Computed values

## Mg2Rh4GaGe in P4/mmm, no. 123
r2SCAN results
convex hull distance ΔE_hull: 0.0 meV per atom
crystal binding energy relative to isolated atoms: 4.70 eV per atom
DOS at the Fermi level: 0.19 per eV per atom
γ_bare: 3.68 mJ/(mol K²)
ρ: 9.04 g/cm3

## Ba2CaAlGe2 in Ibam, no. 72
r2SCAN results
convex hull distance ΔE_hull: 69 meV per atom
crystal binding energy relative to isolated atoms: 3.50 eV per atom
DOS at the Fermi level: 0.47 per eV per atom
γ_bare: 6.66 mJ/(mol K²)
ρ: 4.43 g/cm3

## Ca2YAg3 in P4/mmm, no. 123
r2SCAN results
convex hull distance ΔE_hull: 21 meV per atom
crystal binding energy relative to isolated atoms: 3.11 eV per atom
DOS at the Fermi level: 0.70 per eV per atom
γ_bare: 9.90 mJ/(mol K²)
ρ: 5.53 g/cm3

## Mg2CuAl3 in P6_3/mmc, no. 194
r2SCAN results
convex hull distance ΔE_hull: 15 meV per atom
crystal binding energy relative to isolated atoms: 3.13 eV per atom
DOS at the Fermi level: 0.34 per eV per atom
γ_bare: 4.74 mJ/(mol K²)
ρ: 3.18 g/cm3

## Ba2PdCuAl6 in R-3m, no. 166
r2SCAN results
convex hull distance ΔE_hull: 63 meV per atom
crystal binding energy relative to isolated atoms: 3.74 eV per atom
DOS at the Fermi level: 0.26 per eV per atom
γ_bare: 6.1 mJ/(mol K²)
ρ: 4.42 g/cm3

## La2Ir3AuGa4 in P-4m2
r2SCAN results
convex hull distance ΔE_hull: 56 meV per atom
crystal binding energy relative to isolated atoms: 5.16 eV per atom
DOS at the Fermi level: 0.69 per eV per atom
γ_bare: 16.2 mJ/(mol K²)
ρ: 11.46 g/cm3
formation enthalpy with spin-orbit coupling: -0.754 eV per atom

## SnBiAs in C2/m, no. 12
r2SCAN+rVV10 results
convex hull distance ΔE_hull: 95 meV per atom
crystal binding energy relative to isolated atoms: 2.99 eV per atom
DOS at the Fermi level: 0.48 per eV per atom
γ_bare: 3.39 mJ/(mol K²)
ρ: 7.76 g/cm3
formation enthalpy with spin-orbit coupling: 0.026 eV per atom

## ZnIn6Sb2 in P-62m, no. 189
r2SCAN+rVV10 results
convex hull distance ΔE_hull: 124 meV per atom
crystal binding energy relative to isolated atoms: 2.54 eV per atom
DOS at the Fermi level: 0.47 per eV per atom
γ_bare: 10.08 mJ/(mol K²)
ρ: 7.07 g/cm3
formation enthalpy with spin-orbit coupling: 0.034 eV per atom

## TaNiRuRh in Pmmm
r2SCAN results
convex hull distance ΔE_hull: 20 meV per atom
crystal binding energy relative to isolated atoms: 6.49 eV per atom
DOS at the Fermi level: 0.74 per eV per atom
γ_bare: 7.00 mJ/(mol K²)
ρ: 13.45 g/cm3
formation enthalpy with spin-orbit coupling: -0.407 eV per atom

## Pd6Cu2Zn in Fmmm, no. 69
r2SCAN results
convex hull distance ΔE_hull: 6 meV per atom
crystal binding energy relative to isolated atoms: 3.98 eV per atom
DOS at the Fermi level: 0.58 per eV per atom
γ_bare: 12.33 mJ/(mol K²)
ρ: 10.99 g/cm3

## YIr2PdB in P4/mmm
r2SCAN results
convex hull distance ΔE_hull: 53 meV per atom
crystal binding energy relative to isolated atoms: 6.47 eV per atom
DOS at the Fermi level: 0.15 per eV per atom
γ_bare: 1.80 mJ/(mol K²)
ρ: 13.02 g/cm3
formation enthalpy with spin-orbit coupling: -0.711 eV per atom

## LaRhPdGa2 in P4/nmm, no. 129
r2SCAN results
convex hull distance ΔE_hull: 0.0 meV per atom
crystal binding energy relative to isolated atoms: 4.73 eV per atom
DOS at the Fermi level: 0.44 per eV per atom
γ_bare: 5.15 mJ/(mol K²)
ρ: 8.45 g/cm3

## Ir3CuZn4 in I4/mmm, no. 139
r2SCAN results
convex hull distance ΔE_hull: 27 meV per atom
crystal binding energy relative to isolated atoms: 4.10 eV per atom
DOS at the Fermi level: 0.32 per eV per atom
γ_bare: 5.92 mJ/(mol K²)
ρ: 14.06 g/cm3
formation enthalpy with spin-orbit coupling: -0.194 eV per atom

## Hf2Se3 in C2/c, no. 15
r2SCAN results
convex hull distance ΔE_hull: 84 meV per atom
crystal binding energy relative to isolated atoms: 5.44 eV per atom
DOS at the Fermi level: 0.41 per eV per atom
γ_bare: 4.80 mJ/(mol K²)
ρ: 8.82 g/cm3
formation enthalpy with spin-orbit coupling: -1.376 eV per atom

## Ni8Sn2Sb in Immm, no. 71
r2SCAN results
convex hull distance ΔE_hull: 55 meV per atom
crystal binding energy relative to isolated atoms: 4.30 eV per atom
DOS at the Fermi level: 0.61 per eV per atom
γ_bare: 15.9 mJ/(mol K²)
ρ: 9.35 g/cm3
formation enthalpy with spin-orbit coupling: -0.087 eV per atom

## Ca2BiSb2 in P4/mbm, no. 127
r2SCAN+rVV10 results
convex hull distance ΔE_hull: 82 meV per atom
crystal binding energy relative to isolated atoms: 3.30 eV per atom
DOS at the Fermi level: 0.53 per eV per atom
γ_bare: 6.25 mJ/(mol K²)
ρ: 5.87 g/cm3
formation enthalpy with spin-orbit coupling: -0.782 eV per atom